Calculated properties

* KGaH3 (space group P-1, #2): r²SCAN+rVV10 magnetic moment per formula unit 0.00 μB
* Mo3C2P (space group P-6m2, #187): r²SCAN net magnetic moment 0.00 μB per formula unit
* FePd2Ge2 (space group Pmma, #51): GGA-PBE total magnetic moment 0.00 μB per formula unit
* Y4CoRh (space group C2/c, #15): r²SCAN net magnetic moment per formula unit 0.2 μB
* BiRhO3 (space group R-3, #148): HSE06+D3 total spin moment 0.00 μB/formula unit
* YAuSi (space group P63mc): GGA-PBE total spin moment 0.00 μB per formula unit
* Lu6O7S2 (space group R-3, #148): r²SCAN total spin moment per formula unit 0.00 μB
* FeIn5 (space group I4/mcm, #140): r²SCAN (remark: another spin order may be lower) net magnetic moment per formula unit 2.29 μB
* CaScGe2 (space group Pmmn): r²SCAN net magnetic moment 0.00 μB per formula unit
* LaYFe2O6 (space group Pmc2_1, #26): PBE+U total spin moment per formula unit 0.00 μB
* MgHf3Mo (space group Pm-3m, #221): r²SCAN total spin moment 0.64 μB/formula unit
* LuSb2O4Cl (space group P4/mmm): r²SCAN net moment per formula unit 0.00 μB
* MoB (space group P-6m2, #187): r²SCAN net magnetic moment 0.00 μB per formula unit
* NaNbO3 (space group Fd-3m): r²SCAN total spin moment per formula unit 0.00 μB
* Sr2MgP2 (space group Cmc2_1, #36): r²SCAN total spin moment 0.00 μB per formula unit
* ScMnGe (space group I4/mmm, #139): GGA-PBEsol (remark: another spin order may be lower) magnetic moment per formula unit 1.58 μB